Computed values

- O66.67Ge33.33 glass, O monovacancy: HSE06 (remark: this method failed its lab check; a learned potential made the glass) standard deviation of the (+2/+1) trap level above E_V among sites 0.58 eV, standard deviation of the (+1/0) trap level above E_V among sites 0.30 eV, standard deviation of the (-1/-2) trap level above E_V among sites 0.54 eV, standard deviation of the (+2/0) trap level above E_V among sites 0.30 eV, standard deviation of the (0/-2) trap level above E_V among sites 0.38 eV
- O60La40 glass, Ge atom occupying a La site: HSE06 (remark: this method failed its lab check; a learned potential made the glass) standard deviation of the (+1/0) trap level above E_V among sites 0.13 eV, standard deviation of the (0/-1) trap level above E_V among sites 0.19 eV, standard deviation of the (+1/-1) trap level above E_V among sites 0.15 eV